compound; symmetry; functional; remark; result
Nb3Ni5Sb5; C2, No. 5; r2SCAN meta-GGA; -; bulk elastic modulus 123 GPa
BiFS2Sr; P4/nmm, No. 129; r²SCAN+rVV10 with HSE06 band edges; By its imaginary polar vibration the perfect crystal would distort at 0 K, and these numbers are for the undistorted form; "p-type pinning energy E_pin(p) − E_VBM 0.20 eV; n-type pinning energy below the conduction band minimum -0.56 eV"
sodium scandium diphosphate; P21/c, No. 14; r2SCAN meta-GGA; -; "Sc quadrupolar coupling magnitude 5.45 MHz; position of the highest-frequency peak in the scandium NQR spectrum 1.15 MHz"
RbHSeO4; P1; r2SCAN meta-GGA; -; theoretical VBM–CBM gap 4.66 eV